{"formula": "Ti2VPt", "sg": "P42/mmc, #131", "xc": "r2SCAN", "dNN(Ti–Ti) [Å]": 2.44, "dNN(V–V) [Å]": 2.46, "minimum titanium–platinum bond distance d_min [Å]": 2.74}
{"formula": "C14H18Br2N2", "sg": "P1, #1", "xc": "r2SCAN+rVV10", "minimum hydrogen–nitrogen bond distance d_min [Å]": 1.05, "minimum carbon–hydrogen bond distance d_min [Å]": 1.08, "minimum carbon–nitrogen bond distance d_min [Å]": 1.33, "dNN(C–C) [Å]": 1.36, "minimum hydrogen–bromine bond distance d_min [Å]": 2.14}
{"formula": "Ca3Ga", "sg": "P42/n, #86", "xc": "r2SCAN", "minimum calcium–gallium bond distance d_min [Å]": 3.17}
{"formula": "Ag2Au9In", "sg": "P4/mmm, #123", "xc": "r2SCAN", "minimum silver–gold bond distance d_min [Å]": 2.90, "dNN(Au–Au) [Å]": 2.90, "minimum gold–indium bond distance d_min [Å]": 2.94}
{"formula": "RhTi6N4", "sg": "Cmcm, #63", "xc": "r2SCAN", "minimum titanium–nitrogen bond distance d_min [Å]": 2.03, "minimum rhodium–titanium bond distance d_min [Å]": 2.47}
{"formula": "KNaSe", "sg": "Pnma, #62", "xc": "r2SCAN+rVV10", "minimum sodium–selenium bond distance d_min [Å]": 2.91, "minimum potassium–selenium bond distance d_min [Å]": 3.30}
{"formula": "CsPuSbO6", "sg": "Imma", "xc": "r2SCAN", "minimum antimony–oxygen bond distance d_min [Å]": 1.96, "minimum plutonium–oxygen bond distance d_min [Å]": 2.04, "minimum cesium–oxygen bond distance d_min [Å]": 3.23}
{"formula": "Ra2SmBiO6", "sg": "Fm-3m, #225", "xc": "r2SCAN", "minimum bismuth–oxygen bond distance d_min [Å]": 2.10, "minimum samarium–oxygen bond distance d_min [Å]": 2.29, "minimum radium–oxygen bond distance d_min [Å]": 3.11}
{"formula": "Ba2ScO3F", "sg": "I4mm, #107", "xc": "r2SCAN", "minimum scandium–oxygen bond distance d_min [Å]": 2.02, "minimum scandium–fluorine bond distance d_min [Å]": 2.40, "minimum barium–fluorine bond distance d_min [Å]": 2.66, "minimum barium–oxygen bond distance d_min [Å]": 2.72}
{"formula": "Ag3Au4Ga4", "sg": "P-1", "xc": "r2SCAN", "minimum gold–gallium bond distance d_min [Å]": 2.56, "minimum silver–gold bond distance d_min [Å]": 2.93, "minimum silver–gallium bond distance d_min [Å]": 2.96}
{"formula": "Ca3PdSb3", "sg": "C2/m, #12", "xc": "r2SCAN+rVV10", "minimum palladium–antimony bond distance d_min [Å]": 2.67, "dNN(Sb–Sb) [Å]": 3.02, "minimum calcium–antimony bond distance d_min [Å]": 3.11, "minimum calcium–palladium bond distance d_min [Å]": 3.17}
{"formula": "Zr4GeAs", "sg": "P4/mcc", "xc": "r2SCAN", "dNN(As–As) [Å]": 2.74, "dNN(Ge–Ge) [Å]": 2.74, "minimum zirconium–arsenic bond distance d_min [Å]": 2.84}
{"formula": "CaLaFe2O6", "sg": "Pmn21, #31", "xc": "r2SCAN", "minimum iron–oxygen bond distance d_min [Å]": 1.90, "minimum calcium–oxygen bond distance d_min [Å]": 2.36, "minimum lanthanum–oxygen bond distance d_min [Å]": 2.44}
{"formula": "Cs3HF2", "sg": "I4/mmm", "xc": "r2SCAN+rVV10", "minimum cesium–fluorine bond distance d_min [Å]": 2.96, "minimum cesium–hydrogen bond distance d_min [Å]": 3.01}
{"formula": "AgMnBr5", "sg": "P1, #1", "xc": "r2SCAN+U+rVV10", "minimum manganese–bromine bond distance d_min [Å]": 2.41, "minimum silver–bromine bond distance d_min [Å]": 2.55}
{"formula": "Sc4PdGa12", "sg": "Im-3m, #229", "xc": "r2SCAN", "minimum palladium–gallium bond distance d_min [Å]": 2.47, "dNN(Ga–Ga) [Å]": 2.69, "minimum scandium–gallium bond distance d_min [Å]": 2.94}
{"formula": "Co(O2)F4", "sg": "P-1, #2", "xc": "r2SCAN+U+rVV10", "dNN(O–O) [Å]": 1.16, "minimum cobalt–fluorine bond distance d_min [Å]": 1.76}
{"formula": "FePdAl2", "sg": "P4/mmm, #123", "xc": "r2SCAN", "minimum iron–aluminum bond distance d_min [Å]": 2.48, "minimum palladium–aluminum bond distance d_min [Å]": 2.66}
{"formula": "Cu5Al2Te7", "sg": "C2, #5", "xc": "r2SCAN+rVV10", "minimum copper–tellurium bond distance d_min [Å]": 2.53, "minimum aluminum–tellurium bond distance d_min [Å]": 2.62}
{"formula": "Zn4Ni5Te3O18", "sg": "C2/c, #15", "xc": "r2SCAN+U", "minimum zinc–oxygen bond distance d_min [Å]": 1.89, "minimum tellurium–oxygen bond distance d_min [Å]": 1.90, "minimum nickel–oxygen bond distance d_min [Å]": 1.96}
{"formula": "CaIr2In3", "sg": "Cmcm", "xc": "r2SCAN", "minimum iridium–indium bond distance d_min [Å]": 2.70, "minimum calcium–iridium bond distance d_min [Å]": 3.13}
{"formula": "Co4InGe6", "sg": "I-42m, #121", "xc": "r2SCAN", "minimum cobalt–germanium bond distance d_min [Å]": 2.32, "minimum cobalt–indium bond distance d_min [Å]": 2.79}
{"formula": "PaOTeI", "sg": "R3m, #160", "xc": "r2SCAN+rVV10", "minimum protactinium–oxygen bond distance d_min [Å]": 2.26, "minimum protactinium–tellurium bond distance d_min [Å]": 3.10, "minimum oxygen–iodine bond distance d_min [Å]": 3.21}
{"formula": "HfZr2Ni2AuZn3", "sg": "Amm2", "xc": "r2SCAN", "minimum nickel–zinc bond distance d_min [Å]": 2.54, "minimum gold–zinc bond distance d_min [Å]": 2.59, "minimum hafnium–nickel bond distance d_min [Å]": 2.71, "minimum zirconium–nickel bond distance d_min [Å]": 2.73}